DFT results

Crystal, Space group, Functional, Magnetic moment [μ_B/atom]
AuFeBrCl3, P1, r²SCAN+U+rVV10, 0.00